Q: What does r2SCAN give for Sc2Au4Al3 in Cmce?
A: The dip position in the reflection spectrum is 470 nm and the reflectance at the local minimum of the reflection spectrum is 44 %.

Q: What does r2SCAN give for La4O2Se3 in C2/m?
A: The dip position in the reflection spectrum is 600 nm and the reflectance at the local minimum of the reflection spectrum is 10 %.

Task: estimate the r2SCAN result for ZrTa6C3S6 in C2/m.
Answer: dip position in the reflection spectrum 440 nm and reflectance at the local minimum of the reflection spectrum 30 %

Task: estimate the r2SCAN result for the La-Y-Cu compound LaYCu4 in Immm.
Answer: dip position in the reflection spectrum 480 nm and reflectance at the local minimum of the reflection spectrum 38 %

Task: estimate the r2SCAN result for Au2RhIn in I-4m2.
Answer: dip position in the reflection spectrum 450 nm and reflectance at the local minimum of the reflection spectrum 45 %

Q: What does r2SCAN give for Ti2AlN (titanium aluminum nitride) in R-3m?
A: The dip position in the reflection spectrum is 630 nm and the reflectance at the local minimum of the reflection spectrum is 48 %.

Q: What does r2SCAN give for the Mg-Zr-Cu compound MgZr4Cu in P4/mmm?
A: The dip position in the reflection spectrum is 560 nm and the reflectance at the local minimum of the reflection spectrum is 55 %.

Q: What does r2SCAN give for the Y-Ag-Au-Zn compound YAgAu2Zn2 in P-3m1?
A: The dip position in the reflection spectrum is 410 nm and the reflectance at the local minimum of the reflection spectrum is 43 %.

Task: estimate the r2SCAN result for the Nb-Ru-Pd-Pt compound NbRuPdPt in Pmmm.
Answer: dip position in the reflection spectrum 480 nm and reflectance at the local minimum of the reflection spectrum 61 %

Q: What does r2SCAN give for the Y-Mg-Ru compound Y2MgRu in P4/mmm?
A: The dip position in the reflection spectrum is 700 nm and the reflectance at the local minimum of the reflection spectrum is 51 %.

Task: estimate the r2SCAN result for Sr2Cu4AsP3 in P-4m2.
Answer: dip position in the reflection spectrum 540 nm and reflectance at the local minimum of the reflection spectrum 25 %

Q: What does r2SCAN give for the Ca-Mg-Cu compound CaMg2Cu in Cmcm?
A: The dip position in the reflection spectrum is 620 nm and the reflectance at the local minimum of the reflection spectrum is 63 %.